monoclinic CsGa₄O(OH)₃F₈ (Cm, #8); r²SCAN (remark: no self-trapped carrier was found); self-trapping energy EST for electrons: 0.00 eV
monoclinic ordered Hg₀.₄Zn₀.₆Se₀.₆Te₀.₄ (Cm, #8); MACE-MPA-0 (machine-learned potential) (remark: without LO-TO splitting); top zone-centre optical mode: 191 1/cm